compound & symmetry & system & method & remark & result \\
\hline
CaCrGe3 & P6_3/mmc, no. 194 & - & r2SCAN & - & reflectivity for light of wavelength 450 nm 54 %; reflectivity for light of wavelength 550 nm 55 %; reflectivity for light of wavelength 633 nm 54 %; reflectivity for light of wavelength 650 nm 55 % \\
MnZnF4 & P2_1/c, no. 14 & (010) facet, 4.8 Å slab & PBEsol & not the ground state & magnetic moment 0.83 μB per atom \\
ScI3 & R-3, no. 148 & Hf on the Sc site & r²SCAN+rVV10 with HSE06 band edges & further charges may be stable & (+/0) level relative to the valence band maximum 2.23 eV; (+/0) level's depth below the conduction band minimum 0.81 eV \\
Ti2AgN & R-3m, no. 166 & - & r2SCAN & - & main component Vzz of the EFG tensor at N -0.24 ×10²¹ V/m²; η of the EFG at N 0.00; magnitude of the N quadrupole coupling constant 0.119 MHz; highest ν_NQR(N) 0.089 MHz \\
Bi2SeS2 & Immm, no. 71 & - & r²SCAN + spin-orbit coupling & The undoped crystal's own electrons and holes change the coefficient by 10 μV/K or more up to 10¹⁹ per cm³ at 600 K and up to 10²⁰ at 900 K, and the second set's often at heavier doping and lower temperature too. Those values, of which some even have their sign reversed, hang on the gap, and on giving electrons and holes the same relaxation time. r2SCAN usually makes a gap too narrow. HSE06 gives these bands a gap of 0.41 eV & undoped electrical conductivity over relaxation time along the c axis at 300 K 0.0018 ×10¹⁸ per Ω m s; undoped electrical conductivity over relaxation time along the c axis at 600 K 0.16 ×10¹⁸ per Ω m s; undoped electrical conductivity over relaxation time along the c axis at 900 K 0.97 ×10¹⁸ per Ω m s \\
Sn3PtS8 & P-3m1, no. 164 & - & PET-MAD-S 1.6+D3(BJ) (machine-learned potential) & - & elastic stiffness constant C44 12.77 GPa; Poisson's ratio (Voigt–Reuss–Hill average) 0.254 \\
Sr2Cu2NpS5 & C2/m, no. 12 & - & r2SCAN & - & Np spin moment magnitude (with SOC) 2.83 Bohr magnetons \\
ScAl3C3 & P6_3/mmc, no. 194 & - & r2SCAN & - & effective mass of electrons 0.40 m_e \\
Hf3TiS8 & - & sheet, on the lattice of Hf3TiSe8 & LDA & - & ionisation energy 6.58 eV \\
LiMgZnF6 & P4_2nm, no. 102 & - & r2SCAN & - & magnetic moment 0.11 μB per atom \\
Hg4SSe2Te & P3m1 & - & Stillinger-Weber (force field) & without LO-TO splitting & ω_max(Γ) 330 cm⁻¹ \\
SrNiSiN & P4/nmm & - & r2SCAN & - & mean atoms-in-molecules (AIM) basin volume for Sr 16.9 Å3; mean atoms-in-molecules (AIM) basin volume for Ni 15.0 Å3; mean atoms-in-molecules (AIM) basin volume for Si 11.8 Å3; mean atoms-in-molecules (AIM) basin volume for N 18.3 Å3 \\
P6_3/mmc Ti (0001)/C2/m Ga4GeO8 (20-1) & - & - & r²SCAN+rVV10 & - & shortest interfacial contact distance 2.00 Å; interface dipole potential -1.63 eV \\
Mg6Ag3Zn & P2_1/m, no. 11 & - & r2SCAN & - & theoretical electronic band gap 0.00 eV \\
Sc10S13F & Pm, no. 6 & spin-restricted & r2SCAN & - & enthalpy of formation -2.23 eV atom⁻¹ \\
TaNb2C3 & C2/m, no. 12 & (001) facet, top layer a half-occupied layer of Nb, then 3 C & r2SCAN & - & half the trace of the surface stress tensor (tensile positive) 0.2 N/m \\
Tl4Ga4Se7Te & P3m1, no. 156 & - & HSE06+D3(BJ) & - & theoretical minimum direct band gap 0.286 eV \\
MoCoB & Pnma, no. 62 & (001) facet, top layer Co, then B & r2SCAN & - & Δz of surface Co (positive away from the slab center) -0.17 Å \\
GdMg2Ag & Fm-3m, no. 225 & - & r2SCAN & - & Gd 5d electron count per atom (filled states) 3.2; Gd 5d-band center vs. EF (occupied states) -1.39 eV; Gd 4f electron count per atom (filled states) 7.0; Gd 4f-band center vs. EF (occupied states) -5.70 eV; Ag 4d electron count per atom (filled states) 9.8; Ag 4d-band center vs. EF (occupied states) -4.72 eV \\
La2ScTiO6 & P2_1/c, no. 14 & - & r²SCAN+U & - & main component Vzz of the EFG tensor at La -11.7 ×10²¹ V/m²; η of the EFG at La 0.29; magnitude of the La quadrupole coupling constant 58.0 MHz; highest ν_NQR(La) 12.3 MHz; main component Vzz of the EFG tensor at Sc 0.85 ×10²¹ V/m²; η of the EFG at Sc 0.85 \\
Fe4Rh2Ir3 & C2/m, no. 12 & - & r2SCAN & - & C46 -7.4 GPa \\
C11b NbSi2 & - & (101) facet & r2SCAN & - & surface energy σ 2.02 J/m^2 \\
ordered Ta0.5Nb0.5B & Amm2, no. 38 & - & r2SCAN & metallic, and in good metals electrons carry most of the heat & electronic thermal conductivity from the Wiedemann–Franz law at 300 K 76 W/mK; Pugh's ratio B/G 1.31; longitudinal acoustic velocity 7.31 km s⁻¹; transverse sound velocity 4.50 km s⁻¹; average speed of sound 4.97 km s⁻¹; Debye temperature TD 659 K; minimum lattice thermal conductivity κ_min 1.8 W/mK \\
Gd3AsS2 & P-3m1 & - & r²SCAN+rVV10 & - & ρ_calc 7.42 g/cm^3; E_hull (compound itself excluded from the hull) 7 meV per atom; cohesive energy of the solid 5.82 eV atom⁻¹; N(EF) 0.37 per eV per atom \\
Sr2Cu2ZnO2S2 & I4/mmm, no. 139 & - & r2SCAN & - & bandgap pressure coefficient αP 20.5 meV/GPa; theoretical band gap volume deformation potential -1.73 eV; theoretical change in the smallest direct energy gap per unit volumetric strain -7.23 eV; incompressibility K 84.4 GPa \\
ScCo2B4 & Immm, no. 71 & - & r2SCAN & - & imaginary dielectric function ε2 (interband only) at 0.5 eV 52; imaginary dielectric function ε2 (interband only) at 0.75 eV 38; imaginary dielectric function ε2 (interband only) at 1 eV 33; imaginary dielectric function ε2 (interband only) at 1.25 eV 27; imaginary dielectric function ε2 (interband only) at 1.5 eV 22; imaginary dielectric function ε2 (interband only) at 2 eV 20 \\
MnGa2Se4 & I-42m, no. 121 & - & MGGAC & - & magnetic moment 0.00 μB per atom \\
BaMg2Sb2 & P-3m1 & Sb vacancy & r²SCAN+rVV10 with HSE06 band edges & further charges may be stable & E_ZPL (electron capture, initial charge +2) 1.18 eV; structural relaxation energy after a defect of charge +2 captures an electron 0.34 eV; average phonon energy for electron capture in charge state +2 18 meV; lower bound on the Huang–Rhys factor S for electron capture in charge state +2 18.4; classical electron capture barrier ΔEb (initial charge +2) 0.53 eV; Eem (radiative e⁻ capture, initial charge +2) 0.84 eV \\
BaMnSiSe4 & P21/m & - & r²SCAN+rVV10 & - & theoretical smallest direct band-gap energy Eg,dir 1.86 eV \\
In8P3Sb5 & Cm & Cm order with 42% unlike pairs & r²SCAN50 & doubtful: it includes the strain energy of another functional's geometry & energy per atom referenced to the Cm-ordered phase with 54% unlike pairs 5.030 meV per atom \\
CuRhGeS4 & Imma & - & r2SCAN & - & B0 106 GPa \\
NbVPd2 & P4/mmm, no. 123 & - & r²SCAN + spin-orbit coupling & - & V orbital moment for magnetization along the c axis -0.014 Bohr magnetons \\